| crystal | space group | method | result |
|---|---|---|---|
| Cs3RbOI2 | Immm | PBEsol | volume of the unit cell (14 atoms) 607.6 Å³ |
| Ta4InSnC2 | P-6m2 | GAM | cell volume V (Z = 1) 123.4 Å³ |
| SbTe | P-3m1 | r2SCAN+rVV10 | unit cell volume 388.8 Å³; number of formula units Z 6 |
| Sr2PdZn2 | Amm2 | r2SCAN | unit cell volume 259.1 Å³; number of formula units Z 2; volume per atom 25.91 Å³ |
| CoMn5S4 | Pm | r2SCAN | unit cell volume (10 atoms) 167.7 Å³ |
| GeAs4STe6 | P-3m1 | BEEF-vdW | unit cell volume (12 atoms) 341.8 Å³; volume per atom 28.48 Å³ |
| Ca5In3 | I4/mcm | r2SCAN | cell volume V 1053 Å³; number of formula units Z 4 |
| Ga5AlSb3As3 | P3m1 | PBEsol | cell volume V (Z = 1) 309.4 Å³ |
| Ag4Zn7Al4SnTe16 | P-4 | HSEsol | unit cell volume 951.4 Å³; number of atoms in the cell 32 |
| alpha-elemental tin | - | r2SCAN+D3(BJ) | unit-cell volume 277.4 Å³; number of atoms in the cell 8; volume per atom 34.67 Å³ |
| NbRh4Ga3 | P4/mmm | r2SCAN | unit cell volume 114.0 Å³; number of formula units Z 1 |
| AgRhS2 | P21/m | r2SCAN | conventional cell volume 154.6 Å³; number of atoms in the cell 8 |
| SiAs2Se7 | P63mc | r2SCAN+rVV10 | volume of the conventional unit cell (20 atoms) 527.6 Å³; volume per atom 26.38 Å³ |
| Sr3PN | Cm | PBEsol | cell volume 801.0 Å³; number of formula units Z 6 |
| Cu | Fm-3m | PET-OMat-S (machine-learned potential) | volume of the conventional unit cell 47.13 Å³; number of atoms in the cell 4 |
| Li5Ge2 | R-3m | r2SCAN | conventional cell volume (hexagonal axes, 21 atoms) 309.8 Å³ |
| ZnIn2SiN4 | I-42m | r2SCAN | volume of the unit cell 203.8 Å³; number of atoms in the cell 16 |
| SrAlSbO4 | P-1 | r2SCAN | unit-cell volume 411.3 Å³; number of atoms in the cell 28 |
| Ba3SrO4 | Amm2 | HSE06 | unit cell volume 415.0 Å³; number of atoms in the cell 16 |
| FrInO2 | I-42d | r2SCAN | cell volume (16 atoms) 350.1 Å³ |
| Ni4In5Sn3 | P-43m | LDA | unit cell volume (Z = 1) 223.8 Å³ |
| In4As3P | P-43m | PBE | volume of the unit cell (8 atoms) 230.7 Å³; volume per atom 28.83 Å³ |
| VNbRh6 | P4/mmm | HSEsol | unit-cell volume 107.5 Å³; number of atoms in the cell 8 |
| TlAgI4 | C2 | PBE | volume of the unit cell (36 atoms) 2388 Å³ |